First-principles data

## Cd2SnSiAs4 (I-4), hole transport
r²SCAN+SOC results
remark: The undoped crystal's own electrons and holes change the coefficient by 10 μV/K or more up to 10¹⁸ per cm³ at 600 K and up to 10¹⁹ at 900 K, and the second set's often at heavier doping and lower temperature too. Those values hang on the gap, and on giving electrons and holes the same relaxation time. r2SCAN usually makes a gap too narrow. HSE06 gives these bands a gap of 0.89 eV
(S²σ/τ)_max at T = 300 K: 9.8 ×10¹⁰ W/(m K² s)
(S²σ/τ)_max at T = 600 K: 33 ×10¹⁰ W/(m K² s)
(S²σ/τ)_max at T = 900 K: 56 ×10¹⁰ W/(m K² s)